Simulation summary

According to r2SCAN, LaPdBi (space group P6₃mc) has a unit cell volume of 158.8 Å³ and a number of atoms in the cell of 6.
At the MACE-MPA-0 (machine-learned potential) level, Sc₂In₃N₅ (space group Imm2) shows a unit cell volume of 311.1 Å³ and a number of formula units Z of 2.
At the HSEsol level, NaCuBe₂As₂ (space group P3̄m1) shows a unit cell volume (Z = 1) of 93.06 Å³.
According to PET-OMAD-S (machine-learned potential), CsI (space group Fm-3m) has a unit cell volume (Z = 4) of 444.4 Å³ and a volume per atom of 55.55 Å³.
According to HSE06, Ta3N5 (space group Cmcm) has a unit cell volume (Z = 4) of 407.0 Å³.
According to r2SCAN, hexagonal WSi₂ (space group P6₄22) has a unit cell volume (9 atoms) of 120.0 Å³.
According to r2SCAN0, Y₈Si₇O₂₅(SO₃) (space group Cm) has a unit cell volume (Z = 2) of 1122 Å³.
At the r2SCAN+rVV10 level, RaSn2O2(OH)2 (space group P21/m) shows a unit cell volume of 303.3 Å³, a number of atoms in the cell of 18 and a volume per atom of 16.85 Å³.
At the PBE level, TaSbSe₅ (space group Cmcm) shows a unit cell volume of 1336 Å³ and a number of atoms in the cell of 28.
At the PBEsol level, Sc₂GaAlO₆ (space group P6̄m2) shows a unit cell volume (10 atoms) of 106.5 Å³.
According to r2SCAN, Rh₂Zn₄GeSi (space group P6̄m2) has a unit cell volume (8 atoms) of 118.4 Å³.
At the r2SCAN level, Ta₂Nb₅Co₆ (space group R3̄m) shows a unit cell volume (hexagonal axes, Z = 3) of 558.1 Å³.
At the LDA level, cubic diamond (C) shows a unit cell volume (8 atoms) of 44.14 Å³.
At the MACE-MPA-0+D3(BJ) (machine-learned potential) level, Cu₂InAlSSe₃ (space group P1) shows a unit cell volume of 176.0 Å³ and a number of formula units Z of 1.
According to EAM (force field), Ta₅Mo₃ (space group P4/mmm) has a unit cell volume (8 atoms) of 136.3 Å³.
At the RPBE level, Ga5AlNSb5 (space group Cm) shows a unit cell volume (24 atoms) of 668.8 Å³.
At the r2SCAN+U level, CoAsO₄ (space group I4₁md) shows a unit cell volume (24 atoms) of 214.6 Å³.
According to r2SCAN, Y₄MnTe₇ (space group Cm) has a unit cell volume (Z = 2) of 750.7 Å³.
At the MACE-MPA-0 (machine-learned potential) level, CuCrTiS₄ (space group Imma) shows a unit cell volume of 497.8 Å³ and a number of formula units Z of 4.
At the MACE-MPA-0 (machine-learned potential) level, Ga3ScO6 (space group R-3) shows a unit cell volume (hexagonal axes) of 651.4 Å³ and a number of atoms in the cell of 60.
At the MS-B86bl level, HfCu4Al3 (space group P4/mmm) shows a unit cell volume of 111.8 Å³ and a number of formula units Z of 1.
According to r2SCAN, B2 RuAl has a unit cell volume (2 atoms) of 26.53 Å³.
According to PBE, CuSnZn₂O₄ (space group C2/m) has a unit cell volume of 213.1 Å³, a number of atoms in the cell of 16 and a volume per atom of 13.32 Å³.
At the r2SCAN level, La₂US₅ (space group Pnma) shows a unit cell volume of 756.5 Å³ and a number of atoms in the cell of 32.
At the r2SCAN level, α-eucryptite (LiAlSiO4) (space group R3) shows a unit cell volume (hexagonal axes) of 1412 Å³ and a number of formula units Z of 18.
According to r2SCAN, VWCN (space group R3m) has a unit cell volume (hexagonal axes) of 117.2 Å³, a number of atoms in the cell of 12 and a volume per atom of 9.767 Å³.
At the r2SCAN+rVV10 level, ordered PbTe₀.₅S₀.₅ (space group R3̄m) shows a unit cell volume (hexagonal axes, 12 atoms) of 359.5 Å³ and a volume per atom of 29.96 Å³.
At the PBE+D3(BJ) level, TaWSe₄ (space group Pmmn) shows a unit cell volume of 246.6 Å³ and a number of formula units Z of 2.
At the LDA level, Co2NiSn (space group P4/mmm) shows a unit cell volume (4 atoms) of 48.08 Å³.
According to HSE06+D3(BJ), NbZnI4 (space group C2/m) has a unit cell volume (Z = 2) of 351.8 Å³ and a volume per atom of 29.31 Å³.
At the r2SCAN level, TiNbC₂ (space group P4/mmm) shows a unit cell volume (4 atoms) of 42.92 Å³.
At the LDA level, B2 CoGa (space group Pm-3m) shows a unit cell volume (Z = 1) of 22.39 Å³.